Calculated properties

NiPtSi₂Ti₂ (Pmn2₁) by DFT-PBEsol → volume of the unit cell (12 atoms) 164.7 Å³
V5MnFe4 (P4/mmm) by DFT-PBEsol → volume of the unit cell 114.2 Å³, number of atoms in the cell 10